Y5ScCu4 in P4/mmm was studied in PBEsol, where its conventional cell volume equals 215.6 Å³ and its number of atoms in the cell equals 10.